compound; symmetry; method; remark; result
demicheleite-(Cl) (bismuth sulfochloride); Pnma, no. 62; r²SCAN+D4; -; "cell volume 313.1 Å³; number of atoms in the cell 12"
WReB; Fmmm; DFT-r2SCAN; -; "unit cell volume 284.6 Å³; number of atoms in the cell 24; volume per atom 11.86 Å³"
Y3C2; P-3m1, no. 164; MACE-MPA-0 (machine-learned potential); -; unit-cell volume (5 atoms) 106.6 Å³
Ag3CoAl4; P4/mmm, no. 123; DFT-r2SCAN; -; volume of the unit cell (Z = 1) 120.2 Å³
Fe4NiGa2; R-3m; DFT-PBEsol; -; volume of the conventional unit cell (hexagonal axes, Z = 3) 243.8 Å³
Sc2BiSbTe6; Cm, no. 8; r²SCAN+D3(BJ); -; "volume of the unit cell 645.2 Å³; number of atoms in the cell 20; volume per atom 32.26 Å³"
Zr2RuNb2N5; R3m, no. 160; DFT-PBEsol; -; "volume of the unit cell (hexagonal axes) 323.1 Å³; number of atoms in the cell 30"
NaCeSn2Cl8; P-1, no. 2; r²SCAN+U; -; cell volume V (Z = 1) 365.3 Å³
CdZn4Be3Se8; Cmm2; DFT-r2SCAN; -; cell volume (Z = 2) 678.7 Å³
Ba3In2Sb4; C2/m, no. 12; SevenNet-0 (machine-learned potential); -; "conventional cell volume 667.6 Å³; number of formula units Z 2"
CdHgTe2; P-4m2, no. 115; PET-OMAD-S (machine-learned potential); -; "unit cell volume 137.8 Å³; number of formula units Z 1; volume per atom 34.45 Å³"
VRuCu2; P4/mmm, no. 123; TM; doubtful; "cell volume (Z = 1) 49.44 Å³; volume per atom 12.36 Å³"
SrCu2Sb2; I4/mmm, no. 139; DFT-r2SCAN; -; "cell volume V (Z = 2) 230.3 Å³; volume per atom 23.03 Å³"
In4GaP5; Cm; GFN1-xTB (tight binding); -; "unit cell volume 511.9 Å³; number of formula units Z 2"
Nb4AsP3; Cm, no. 8; DFT-PBEsol; -; "cell volume V 255.1 Å³; number of formula units Z 2; volume per atom 15.94 Å³"
Sn4SiGe3; P3m1, no. 156; PET-OMAD-S (machine-learned potential); -; "cell volume 224.7 Å³; number of formula units Z 1"
K4HgP2; R-3m, no. 166; DFT-PBEsol; -; "unit cell volume (hexagonal axes) 732.9 Å³; number of formula units Z 3; volume per atom 34.90 Å³"
LiNi4Zn4GaGe2; Imma, no. 74; r²SCAN+rVV10; -; "volume of the unit cell 620.2 Å³; number of formula units Z 4"
ordered In0.5Ga0.5N; R-3m, no. 166; vdW-DF-C09; -; "volume of the conventional unit cell (hexagonal axes, 12 atoms) 134.9 Å³; volume per atom 11.24 Å³"
HgTeS3; P3_1, no. 144; DFT-r2SCAN; -; volume of the unit cell (Z = 3) 400.7 Å³
TaW5Re; Fmm2, no. 42; MACE-MPA-0 (machine-learned potential); -; "conventional cell volume (Z = 4) 453.3 Å³; volume per atom 16.19 Å³"
Ca3NF3; P2_1/m, no. 11; DFT-PBEsol; -; "unit cell volume 209.4 Å³; number of atoms in the cell 14"
B11 TiCu; -; PET-MAD-S 1.6 (machine-learned potential); -; "cell volume (4 atoms) 56.55 Å³; volume per atom 14.14 Å³"
Eu3Bi2S4F4; I4/mmm, no. 139; r²SCAN+rVV10; -; volume of the unit cell (Z = 2) 523.9 Å³